Formula & Symmetry & System & Theory & Remark & Result \\
\hline
linnaeite (cobalt(II,III) sulfide) & - & - & r2SCAN+rVV10 & - & calculated minimum vertical gap between the valence and conduction bands 0.58 eV \\
Na2ZrSeS2 & C2/m & - & DFT (r2SCAN) & - & electron band mass 1.10 mₑ \\
Al2B2Be3O11Sr2 & I-4m2 & spin polarization neglected & DFT (r2SCAN) & - & volumetric mass density 4.07 g cm⁻³; cohesion energy 6.20 eV atom⁻¹ \\
HfNb2O10W & P4mm & - & DFT (LDA) & - & electron band mass 0.85 mₑ \\
Lu2O6W & P2/c & - & DFT (r2SCAN) & - & elastic constant C11 289 GPa; elastic constant C12 117 GPa; elastic constant C13 122 GPa; elastic constant C22 333 GPa; elastic constant C23 121 GPa; elastic constant C33 288 GPa \\
AgCl6CsNp & Imma & - & r2SCAN+U & - & avg. Bader vol. (Cs) 41.1 Å³; avg. Bader vol. (Ag) 24.9 Å³; avg. Bader vol. (Np) 18.5 Å³; avg. Bader vol. (Cl) 34.6 Å³ \\
CaS4Y2 & Pnma & S self-interstitial (S_i) & r2SCAN with HSE06 band edges & further charges may be stable & (0/−2) level relative to the valence band maximum 2.17 eV; (0/−2) level's depth below the conduction band minimum 0.30 eV \\
F7SiYb & P21 & - & hybrid DFT (HSE06) & - & calculated minimum vertical gap between the valence and conduction bands 6.27 eV \\